Computed values

| formula | space group | theory | result |
|---|---|---|---|
| triclinic Cu2In2SSe3 | P1, no. 1 | DFT (r2SCAN) | unit cell volume (16 atoms) 379.2 Å³; volume per atom 23.70 Å³ |
| tetragonal Ga6N8SiZn | P-42m, no. 111 | DFT-PBEsol | unit cell volume 177.9 Å³; number of formula units Z 1 |
| monoclinic BiO2Rb | C2/c, no. 15 | r2SCAN+rVV10 | unit cell volume (Z = 4) 327.7 Å³; volume per atom 20.48 Å³ |
| orthorhombic CuInSTe | I212121, no. 24 | DFT (r2SCAN) | unit cell volume 408.3 Å³; number of atoms in the cell 16 |
| orthorhombic Ba4GeO8Si | Pmn21, no. 31 | r2SCAN+rVV10 | unit cell volume 452.9 Å³; number of formula units Z 2 |
| tetragonal IrSc3Zn2 | P4/mmm, no. 123 | PET-OMat-S (machine-learned potential) | unit cell volume (6 atoms) 108.5 Å³ |
| NaCl-type TeY | - | DFT (LDA) | unit cell volume (Z = 4) 218.0 Å³; volume per atom 27.25 Å³ |
| tetragonal Al4FeHf3 | P4/mmm, no. 123 | PET-OMat-S (machine-learned potential) | unit cell volume (8 atoms) 135.8 Å³ |
| trigonal IO6ScSn | P312, no. 149 | MACE-MPA-0 (machine-learned potential) | unit cell volume 133.7 Å³; number of atoms in the cell 9 |
| trigonal Cs2O6PdTe | P-3m1, no. 164 | DFT (r2SCAN) | unit cell volume (10 atoms) 192.2 Å³ |
| orthorhombic GaHoSc | Pnma, no. 62 | DFT (r2SCAN) | unit cell volume (12 atoms) 282.1 Å³; volume per atom 23.51 Å³ |
| tetragonal H2Hf2Ni | I4/mmm, no. 139 | DFT (r2SCAN) | unit cell volume 116.0 Å³; number of atoms in the cell 10 |